Computed values

Compound, Symmetry, Functional, "Conventional cell volume (hexagonal axes, 45 atoms) [Å³]"
rhombohedral Cs3NpSe8Y3, "R-3m, #166", r2SCAN+rVV10, 1525